{"formula": "monoclinic intermetallic Hf2Zr3Co2", "sg": "#12", "xc": "r2SCAN", "shear modulus [GPa]": 40.4, "Young's modulus [GPa]": 108, "Poisson ratio": 0.34, "density [g/cm³]": 9.24, "hydrostatic bulk modulus [GPa]": 109, "universal anisotropy index": 0.83}
{"formula": "hexagonal K3Sb", "measured": "density = 2.35 g/cm³ (Na3As type)", "xc": "r2SCAN+rVV10", "shear modulus [GPa]": 7.7, "Young's modulus [GPa]": 19.5, "Poisson ratio": 0.27, "density [g/cm³]": 2.36, "hydrostatic bulk modulus [GPa]": 13.9, "universal anisotropy index": 0.73}
{"formula": "rhombohedral ZnLiAsO4", "sg": "#146", "xc": "r2SCAN", "shear modulus [GPa]": 27.2, "Young's modulus [GPa]": 73.2, "Poisson ratio": 0.34, "density [g/cm³]": 3.94, "hydrostatic bulk modulus [GPa]": 78.4, "universal anisotropy index": 0.51}
{"formula": "tetragonal strontium palladium zinc silicide Sr2Pd4ZnSi3", "sg": "#115", "xc": "r2SCAN", "shear modulus [GPa]": 32.7, "Young's modulus [GPa]": 88.6, "Poisson ratio": 0.36, "density [g/cm³]": 6.65, "hydrostatic bulk modulus [GPa]": 102, "universal anisotropy index": 0.87}
{"formula": "cubic barium indium oxide Ba6In2O", "sg": "#225", "xc": "r2SCAN", "shear modulus [GPa]": 11.0, "Young's modulus [GPa]": 28.1, "Poisson ratio": 0.28, "density [g/cm³]": 5.01, "hydrostatic bulk modulus [GPa]": 21.4, "universal anisotropy index": 0.22}
{"formula": "Sc3Al", "sg": "P63/mmc", "xc": "r2SCAN", "shear modulus [GPa]": 45, "Young's modulus [GPa]": 111}
{"formula": "hexagonal chromium vanadium sulfide CrV4S8", "sg": "#194", "xc": "r2SCAN", "shear modulus [GPa]": 61.9, "Young's modulus [GPa]": 141, "Poisson ratio": 0.14, "density [g/cm³]": 3.99, "hydrostatic bulk modulus [GPa]": 64.9, "universal anisotropy index": 0.14}
{"formula": "hexagonal intermetallic ScNi3Ga2", "sg": "#191", "xc": "r2SCAN", "shear modulus [GPa]": 87.0, "Young's modulus [GPa]": 219, "Poisson ratio": 0.26, "density [g/cm³]": 7.22, "hydrostatic bulk modulus [GPa]": 149, "universal anisotropy index": 0.05}
{"formula": "Y(SeO3)F", "sg": "P21/c", "xc": "r2SCAN", "shear modulus [GPa]": 45.4, "Young's modulus [GPa]": 112, "Poisson ratio": 0.23, "density [g/cm³]": 4.82, "hydrostatic bulk modulus [GPa]": 66.3, "universal anisotropy index": 0.68}
{"formula": "Hf3RhIr2Al3", "sg": "P-62m", "xc": "r2SCAN", "shear modulus [GPa]": 58.7, "Young's modulus [GPa]": 159, "Poisson ratio": 0.35, "density [g/cm³]": 12, "hydrostatic bulk modulus [GPa]": 176, "universal anisotropy index": 3.4}
{"formula": "hexagonal niobium vanadium germanide Nb2V3Ge", "sg": "#194", "xc": "r2SCAN", "shear modulus [GPa]": 69.7, "Young's modulus [GPa]": 186, "Poisson ratio": 0.34, "density [g/cm³]": 7.60, "hydrostatic bulk modulus [GPa]": 191, "universal anisotropy index": 0.34}
{"formula": "orthorhombic Y2Bi12O26Te5Se2", "sg": "#42", "xc": "r2SCAN+rVV10", "shear modulus [GPa]": 32, "Young's modulus [GPa]": 82}
{"formula": "orthorhombic intermetallic MgNb4FeGa18", "sg": "#65", "xc": "r2SCAN", "shear modulus [GPa]": 55, "Young's modulus [GPa]": 142}
{"formula": "trigonal MoW3Se4S4", "sg": "#156", "xc": "r2SCAN+rVV10", "shear modulus [GPa]": 40.0, "Young's modulus [GPa]": 97.0, "Poisson ratio": 0.21, "density [g/cm³]": 7.81, "hydrostatic bulk modulus [GPa]": 40.3, "universal anisotropy index": 5.2}
{"formula": "trigonal calcium indium nitride Ca9In3N2", "sg": "#164", "xc": "r2SCAN", "shear modulus [GPa]": 31.0, "Young's modulus [GPa]": 73.3, "Poisson ratio": 0.18, "density [g/cm³]": 3.25, "hydrostatic bulk modulus [GPa]": 38.6, "universal anisotropy index": 0.20}
{"formula": "CsNdNb2O7", "sg": "Pmc21", "xc": "r2SCAN", "shear modulus [GPa]": 40.6, "Young's modulus [GPa]": 103, "Poisson ratio": 0.27, "density [g/cm³]": 5.66, "hydrostatic bulk modulus [GPa]": 71.3, "universal anisotropy index": 1.3}
{"formula": "monoclinic copper tin antimonide CuSn2Sb3", "sg": "#9", "xc": "r2SCAN", "shear modulus [GPa]": 24, "Young's modulus [GPa]": 62}
{"formula": "Zr3Te", "sg": "I-4", "xc": "r2SCAN", "shear modulus [GPa]": 42.5, "Young's modulus [GPa]": 113, "Poisson ratio": 0.33, "density [g/cm³]": 7.25, "hydrostatic bulk modulus [GPa]": 111, "universal anisotropy index": 0.24}
{"formula": "orthorhombic KYSe2O6", "sg": "#62", "xc": "r2SCAN", "shear modulus [GPa]": 19, "Young's modulus [GPa]": 48}
{"formula": "monoclinic sodium aluminum titanium oxide NaAlTi3O8", "sg": "#8", "xc": "r2SCAN", "shear modulus [GPa]": 87, "Young's modulus [GPa]": 227}
{"formula": "BaSr2Y2Cu2PtO10", "sg": "Cm", "xc": "r2SCAN", "shear modulus [GPa]": 51.2, "Young's modulus [GPa]": 134, "Poisson ratio": 0.31, "density [g/cm³]": 6.52, "hydrostatic bulk modulus [GPa]": 110, "universal anisotropy index": 0.69}
{"formula": "tetragonal manganese palladium germanide MnPd7Ge2", "sg": "#139", "xc": "r2SCAN", "shear modulus [GPa]": 51.3, "Young's modulus [GPa]": 139, "Poisson ratio": 0.35, "density [g/cm³]": 9.94, "hydrostatic bulk modulus [GPa]": 157, "universal anisotropy index": 0.26}
{"formula": "monoclinic intermetallic Ba3Al2Bi4", "sg": "#15", "xc": "r2SCAN+rVV10", "shear modulus [GPa]": 13.8, "Young's modulus [GPa]": 36.1, "Poisson ratio": 0.31, "density [g/cm³]": 6.36, "hydrostatic bulk modulus [GPa]": 31.7, "universal anisotropy index": 2.3}
{"formula": "monoclinic sodium vanadium oxide NaVO2", "sg": "#12", "xc": "r2SCAN+U", "shear modulus [GPa]": 83.3, "Young's modulus [GPa]": 205, "Poisson ratio": 0.23, "density [g/cm³]": 4.21, "hydrostatic bulk modulus [GPa]": 125, "universal anisotropy index": 0.31}
{"formula": "CuAu4Al2", "sg": "R-3m", "xc": "r2SCAN", "shear modulus [GPa]": 30.8, "Young's modulus [GPa]": 85.7, "Poisson ratio": 0.39, "density [g/cm³]": 13.1, "hydrostatic bulk modulus [GPa]": 131, "universal anisotropy index": 1.3}
{"formula": "orthorhombic samarium nickel silicide SmNiSi3", "sg": "#65", "xc": "r2SCAN", "shear modulus [GPa]": 92.9, "Young's modulus [GPa]": 223, "Poisson ratio": 0.20, "density [g/cm³]": 5.82, "hydrostatic bulk modulus [GPa]": 124, "universal anisotropy index": 0.10}
{"formula": "tetragonal intermetallic Y6RhZn", "sg": "#139", "xc": "r2SCAN", "shear modulus [GPa]": 27.5, "Young's modulus [GPa]": 70.4, "Poisson ratio": 0.28, "density [g/cm³]": 5.29, "hydrostatic bulk modulus [GPa]": 53.8, "universal anisotropy index": 0.31}
{"formula": "Sc2Zr3Sn3B", "sg": "P63/mcm", "xc": "r2SCAN", "shear modulus [GPa]": 76, "Young's modulus [GPa]": 182}
{"formula": "orthorhombic magnesium tantalum boride MgTaB4", "sg": "#71", "xc": "r2SCAN", "shear modulus [GPa]": 220, "Young's modulus [GPa]": 503, "Poisson ratio": 0.15, "density [g/cm³]": 7.51, "hydrostatic bulk modulus [GPa]": 234, "universal anisotropy index": 0.17}
{"formula": "Zn2InTaN4", "sg": "Pmn21", "xc": "r2SCAN", "shear modulus [GPa]": 61.6, "Young's modulus [GPa]": 164, "Poisson ratio": 0.33, "density [g/cm³]": 7.56, "hydrostatic bulk modulus [GPa]": 157, "universal anisotropy index": 0.05}
{"formula": "monoclinic intermetallic Ba8IrAu2Zn", "sg": "#10", "xc": "r2SCAN", "shear modulus [GPa]": 7.0, "Young's modulus [GPa]": 18.6, "Poisson ratio": 0.33, "density [g/cm³]": 5.04, "hydrostatic bulk modulus [GPa]": 18.0, "universal anisotropy index": 0.83}
{"formula": "monoclinic intermetallic Sr2ZnAl2", "sg": "#12", "xc": "r2SCAN", "shear modulus [GPa]": 22.8, "Young's modulus [GPa]": 56.6, "Poisson ratio": 0.24, "density [g/cm³]": 3.55, "hydrostatic bulk modulus [GPa]": 36.2, "universal anisotropy index": 0.37}